First-principles data

When Sn2GeSi in I-42d is calculated with DFT-r2SCAN, the heat capacity Cv at 50 K is 31.6 J/(mol K), the heat capacity Cv at 100 K is 58.8 J/(mol K), the heat capacity Cv at 200 K is 84.0 J/(mol K), the heat capacity Cv at 298 K is 92.0 J/(mol K), the heat capacity Cv at 600 K is 97.6 J/(mol K) and the heat capacity Cv at 1000 K is 99.2 J/(mol K).

We ran DFT-r2SCAN on rhombohedral AgTi₃Se₆ in #148 and found that its hull distance is 21 meV per atom, its atomization energy per atom is 4.36 eV per atom, its DOS(EF) is 0.45 per eV per atom, its bare linear specific-heat coefficient γb is 10.7 mJ/(mol K²) and its ρ is 5.40 g cm⁻³.

When tetragonal Sr₂YPd₄Ga₃ in #115 is calculated with DFT-r2SCAN, the hull distance is 57 meV per atom, the atomization energy per atom is 4.02 eV per atom, the DOS(EF) is 0.58 per eV per atom, the bare linear specific-heat coefficient γb is 13.8 mJ/(mol K²) and the ρ is 6.95 g cm⁻³.

We ran DFT-r2SCAN on hexagonal HfZrCSe in #186 and found that its hull distance is 0.0 meV per atom, its atomization energy per atom is 6.90 eV per atom, its DOS(EF) is 0.16 per eV per atom, its bare linear specific-heat coefficient γb is 1.48 mJ/(mol K²), its ρ is 9.25 g cm⁻³ and its E_form (SOC) is -1.350 eV per atom.

When the (101̄0) facet of hexagonal WNi₂ in #191 (d_slab = 3.5 Å) is calculated with PBEsol+DMFT, the γ is 28.650 mJ/(mol K²).

When hexagonal Ti₂InC in #194 (under uniaxial strain of -0.75% in the [0001] direction) is calculated with PBEsol+DMFT, the γ is 3.148 mJ/(mol K²).

We ran PBEsol+DMFT on orthorhombic PdB in #62 and found that its γ is 1.674 mJ/(mol K²).

We ran PBEsol+DMFT on tetragonal Re₅Ni in #123 (using the Mn₅Ni cell parameters) and found that its γ is 9.474 mJ/(mol K²).

When triclinic MoNOF₇ in #1 is calculated with r2SCAN+rVV10, harmonic, the first phonon band gap edge ratio from r2SCAN (upper/lower, 1 when there is no gap) is 1.05, the vibrational zero-point energy at the r²SCAN level is 69.1 meV per atom and the DFT (r2SCAN) vibrational entropy at T = 298 K is 245 J/(mol K).

When triclinic BaAuS₆ in #2 is calculated with r2SCAN+rVV10, the entropy of lattice vibrations at 50 K is 41.6 J/(mol K), the entropy of lattice vibrations at 100 K is 104.8 J/(mol K), the entropy of lattice vibrations at 200 K is 204.0 J/(mol K), the entropy of lattice vibrations at 298 K is 272.8 J/(mol K), the entropy of lattice vibrations at 600 K is 404.8 J/(mol K) and the entropy of lattice vibrations at 1000 K is 504.8 J/(mol K).

When tetragonal TiCu₅Sn₂ in #123 is calculated with DFT-r2SCAN, the hull distance is 72 meV per atom, the atomization energy per atom is 3.86 eV per atom, the DOS(EF) is 0.32 per eV per atom, the bare linear specific-heat coefficient γb is 6.08 mJ/(mol K²), the ρ is 8.56 g cm⁻³ and the E_form (SOC) is -0.021 eV per atom.

We ran DFT-r2SCAN on monoclinic MgZnGa₃ in #11 and found that its hull distance is 87 meV per atom, its atomization energy per atom is 2.35 eV per atom, its DOS(EF) is 0.35 per eV per atom, its bare linear specific-heat coefficient γb is 4.10 mJ/(mol K²) and its ρ is 5.57 g cm⁻³.

We ran DFT-r2SCAN on La3PdGe2 in Pnma and found that its hull distance is 7 meV per atom, its atomization energy per atom is 4.90 eV per atom, its DOS(EF) is 0.37 per eV per atom, its bare linear specific-heat coefficient γb is 5.22 mJ/(mol K²) and its ρ is 6.73 g cm⁻³.

When Nowotny–Juza LiCdAs is calculated with PET-OMAD-S (machine-learned potential), the minimum optical phonon frequency ω_min at the Γ point (imaginary modes negative) is 153.9 cm^-1, the linear CTE α_avg (300 K) is 20.25 ×10⁻⁶ K⁻¹, the Grüneisen coefficient at a temperature of 300 K is 1.550, the Cp (300 K) is 72.12 J/(mol K) and the standard entropy at 298.15 K is 105.33 J/(mol K).

When tetragonal Ni₉In₂Sb in #123 is calculated with DFT-r2SCAN, the hull distance is 50 meV per atom, the atomization energy per atom is 4.17 eV per atom, the DOS(EF) is 0.57 per eV per atom, the bare linear specific-heat coefficient γb is 16.1 mJ/(mol K²), the ρ is 9.67 g cm⁻³ and the E_form (SOC) is -0.073 eV per atom.

We ran DFT-PBEsol on Ca₃PCl₃ perovskite and found that its minimum optical phonon frequency ω_min at the Γ point (imaginary modes negative) is 70.24 cm^-1, its linear CTE α_avg (300 K) is 13.49 ×10⁻⁶ K⁻¹, its Grüneisen coefficient at a temperature of 300 K is 1.158, its Cp (300 K) is 166.39 J/(mol K) and its standard entropy at 298.15 K is 236.74 J/(mol K).

We ran DFT-r2SCAN on TiMnSb in P4/nmm and found that its hull distance is 0.0 meV per atom, its atomization energy per atom is 3.89 eV per atom, its DOS(EF) is 0.43 per eV per atom, its bare linear specific-heat coefficient γb is 3.00 mJ/(mol K²), its ρ is 6.74 g cm⁻³ and its E_form (SOC) is -0.403 eV per atom.

When rhombohedral Ba₃Co₁₀O₁₇ in #166 is calculated with r2SCAN+U, the heat capacity Cv at 50 K is 78 J/(mol K), the heat capacity Cv at 100 K is 222 J/(mol K), the heat capacity Cv at 200 K is 456 J/(mol K), the heat capacity Cv at 298 K is 579 J/(mol K), the heat capacity Cv at 600 K is 699 J/(mol K) and the heat capacity Cv at 1000 K is 729 J/(mol K).

When cubic Hf₃Au₂Al in #227 is calculated with DFT-r2SCAN, the hull distance is 95 meV per atom, the atomization energy per atom is 5.37 eV per atom, the DOS(EF) is 0.59 per eV per atom, the bare linear specific-heat coefficient γb is 8.40 mJ/(mol K²), the ρ is 13.86 g cm⁻³ and the E_form (SOC) is -0.489 eV per atom.

We ran r2SCAN+rVV10 on monoclinic Tl₂SbSe₃ in #12 and found that its hull distance is 21 meV per atom, its atomization energy per atom is 2.96 eV per atom, its DOS(EF) is 0.03 per eV per atom, its bare linear specific-heat coefficient γb is 0.42 mJ/(mol K²), its ρ is 7.61 g cm⁻³ and its E_form (SOC) is -0.323 eV per atom.

When RbSrSnSe3 in Cmcm is calculated with r2SCAN+rVV10, the hull distance is 62 meV per atom, the atomization energy per atom is 3.74 eV per atom, the DOS(EF) is 0.08 per eV per atom, the bare linear specific-heat coefficient γb is 1.08 mJ/(mol K²), the ρ is 4.29 g cm⁻³ and the E_form (SOC) is -1.345 eV per atom.

We ran DFT-r2SCAN on RhPtCu2 in R-3m and found that its hull distance is 74 meV per atom, its atomization energy per atom is 4.78 eV per atom, its DOS(EF) is 0.89 per eV per atom, its bare linear specific-heat coefficient γb is 8.44 mJ/(mol K²), its ρ is 13.32 g cm⁻³ and its E_form (SOC) is -0.048 eV per atom.

We ran r2SCAN+rVV10 on orthorhombic BaPd₂Sb in #59 and found that its hull distance is 11 meV per atom, its atomization energy per atom is 4.30 eV per atom, its DOS(EF) is 0.43 per eV per atom, its bare linear specific-heat coefficient γb is 4.08 mJ/(mol K²), its ρ is 7.76 g cm⁻³ and its E_form (SOC) is -0.820 eV per atom.

When ZnGa2Al2 in Ibam is calculated with DFT-r2SCAN, the hull distance is 90 meV per atom, the atomization energy per atom is 2.78 eV per atom, the DOS(EF) is 0.30 per eV per atom, the bare linear specific-heat coefficient γb is 3.55 mJ/(mol K²) and the ρ is 4.85 g cm⁻³.